compound; symmetry; method; result
yttrium scandium indium nitride YSc3In2N6; P2/m; SevenNet-0+D3(BJ) (machine-learned potential); conventional cell volume (12 atoms) 146.8 Å³
Cd6Se2STe3; P31m; Stillinger-Weber (force field); conventional cell volume (Z = 1) 362.3 Å³
Ba2HF3; R3m; PET-MAD-S 1.6 (machine-learned potential); conventional cell volume (hexagonal axes, Z = 3) 357.8 Å³
manganese zinc oxide MnZnO2; P3m1; SevenNet-l3i5 (machine-learned potential); "conventional cell volume (Z = 1) 52.97 Å³; volume per atom 13.24 Å³"